{"compound": "CsRbTeF₆", "space_group": "P3", "system": "biaxially strained by +1% in the (0001) plane", "method": "vdW-DF3-opt1", "volume [Å³ per atom]": 18.4}
{"compound": "NaCaTiBiO6", "space_group": "F-43m", "method": "MACE-MPA-0 (machine-learned potential)", "volume [Å³ per atom]": 13.3}
{"compound": "Rb3Bi3USe8", "space_group": "R-3m", "method": "r²SCAN+rVV10", "volume [Å³ per atom]": 33.4}
{"compound": "BaCu₃Zn", "space_group": "P2₁/m", "method": "r2SCAN", "volume [Å³ per atom]": 21.5}
{"compound": "Cs3Pa3US8", "space_group": "R-3m", "method": "r²SCAN+rVV10", "volume [Å³ per atom]": 30.9}
{"compound": "ErFe3B2", "space_group": "P6/mmm", "method": "r2SCAN", "volume [Å³ per atom]": 11.5}
{"compound": "InAlCl₆", "space_group": "C2", "method": "HSE06+D3", "volume [Å³ per atom]": 25.4}
{"compound": "FeNi₃Rh", "space_group": "P1", "method": "r2SCAN", "volume [Å³ per atom]": 11.6}
{"compound": "Ca₃PbS₄", "space_group": "Pmmm", "method": "r2SCAN", "volume [Å³ per atom]": 24.1}
{"compound": "La3MgN", "space_group": "Pmmm", "method": "r²SCAN+rVV10", "volume [Å³ per atom]": 27.7}
{"compound": "Ca2AgGa", "space_group": "P4/mmm", "method": "r²SCAN+SOC", "volume [Å³ per atom]": 24.6}
{"compound": "La₃Ni₃Si₂", "space_group": "Pnma", "method": "r2SCAN", "volume [Å³ per atom]": 20.3}
{"compound": "WSTe", "space_group": "Cm", "method": "r²SCAN+rVV10", "volume [Å³ per atom]": 22.0}
{"compound": "Ba₂Ta₂O₇", "space_group": "Cmcm", "method": "r2SCAN", "volume [Å³ per atom]": 14.8}
{"compound": "α-NSe", "system": "at a pressure of 0.5 GPa", "method": "HSE06+D3(BJ)", "volume [Å³ per atom]": 16.8}
{"compound": "LiMgPdSn-type TiFeCoAl", "method": "r2SCAN", "volume [Å³ per atom]": 11.9}